DFT results

## rhodium in nickel at 700 K
r²SCAN results
intergranular segregation free energy: -0.234 eV
grain boundary segregation energy for the lowest-energy site: -0.447 eV
solute misfit volume: 4.21 Å3